r2SCAN meta-GGA predicts that hexagonal Mg₁₀Ag₃Ga₃ in P6̄2m has a density of electronic states at ε_F of 0.24 per eV per atom.
r2SCAN meta-GGA predicts that triclinic C₆H₈ClN₃O₅ in P1̄ has a r2SCAN band gap without spin-orbit coupling of 3.39 eV.
r2SCAN meta-GGA predicts that PrMnSi in P4/nmm has an unscreened plasma frequency of 2.13 eV, a r.m.s. Fermi speed of 2.57 ×10⁵ m/s, a product of resistivity and mean free path of 31.2 ×10⁻¹⁶ Ω m², a smallest intraband plasma frequency of 1.49 eV, a highest plasma frequency ω_p in any direction of 2.39 eV and a resistivity–mean free path product along the best axis of 26.0 ×10⁻¹⁶ Ω m².
r²SCAN+rVV10 predicts that monoclinic Sn₃WO₆ in C2/c has an RMS atomic displacement (O, a axis, 298 K) of 0.117 Å, a root mean square displacement (RMSD) of O along the crystallographic b axis at 298 K of 0.127 Å and an rms thermal displacement of O atoms parallel to c at 298 K of 0.115 Å.
r²SCAN+rVV10 with HSE06 band edges gives the monoclinic Pd₅B₂ (100)/monoclinic ZrSe₃ (001) contact (remark: this method failed a lab check: a barrier's change between two metals on one substrate) an n-type Schottky barrier of 0.44 eV and a p-type Schottky barrier of 0.50 eV.
r²SCAN with spin–orbit coupling gives orthorhombic Cu₂ZnSnTe₂Se₂ in Fmm2 (remark: The undoped crystal's own electrons and holes change the coefficient by 10 μV/K or more up to 10²⁰ per cm³ at 300 K, up to 10²⁰ at 600 K and up to 10²¹ at 900 K, and the second set's often at heavier doping and lower temperature too. Those values hang on the overlap, and on giving electrons and holes the same relaxation time. r2SCAN can close a real gap. HSE06 gives these bands a gap of 0.19 eV) a ratio of c-axis electrical conductivity to relaxation time at 300 K without doping of 6.1 ×10¹⁸ per Ω m s, a ratio of c-axis electrical conductivity to relaxation time at 600 K without doping of 7.3 ×10¹⁸ per Ω m s and a ratio of c-axis electrical conductivity to relaxation time at 900 K without doping of 9.2 ×10¹⁸ per Ω m s.
r²SCAN+rVV10 gives monoclinic C₈H₁₂CdN₈O₄ in P2₁/c an average Bader charge of Cd of 1.39 e, an average Bader charge of C of 0.25 e, an average Bader charge of O of -1.25 e, an average Bader charge of N of -0.46 e and an average Bader charge of H of 0.45 e.
r²SCAN with spin–orbit coupling gives tetragonal TiVSn₄ in I4/mcm a local orbital moment on V for spin quantisation along the c axis of -0.030 μ_B, a m_L(Ti) with spins along the a direction of -0.024 μ_B and a m_L(V) with spins along the a direction of -0.026 μ_B.
r²SCAN+rVV10 with HSE06 band edges gives Pnma SrH2(100) on Pnma TlAgTe(100) a ΔE_v (SrH₂ relative to TlAgTe) of -1.49 eV and a ΔE_c (SrH₂ relative to TlAgTe) of 1.84 eV.
r2SCAN meta-GGA predicts that hexagonal Ti₃Mn₂Ga₃ in P6̄2m has an enthalpy of formation of -0.3 eV per atom.
r²SCAN and r²SCAN+rVV10 predicts that VO(PO4) in P4/n has a static ε_r of 13.
DFT (PBEsol) predicts that NaCaSb in F-43m has a mean atomic volume of 33 Å³/atom.
r²SCAN+rVV10 gives amorphous Sb27Se38Te35 a mass per unit volume of 5.457 g/cm^3, an average bond length d_avg of 2.732 Å and a formation energy per atom (E_form) of -0.060 eV per atom.
HSE06 hybrid DFT gives hexagonal Ac₃NpO₆Cl₃ in P6₃/m a theoretical electronic band gap of 3.2 eV.
HSE06 hybrid DFT gives NaAu3MnTe4 in P-43m (remark: doubtful) a density of states N(E) averaged over approximately E_F ± 0.2 eV of 0.350 states/eV per atom.
r2SCAN meta-GGA gives tetragonal MgZrSb in P4/nmm a zirconium 4d occupation number per atom of 3.4, a Zr 4d-band center vs. E_F (occupied states) of -1.47 eV, an antimony 5s occupation number per atom of 1.7, a Sb 5s-band center vs. E_F (occupied states) of -9.68 eV, an antimony 5p occupation number per atom of 4.3 and a Sb 5p-band center vs. E_F (occupied states) of -2.93 eV.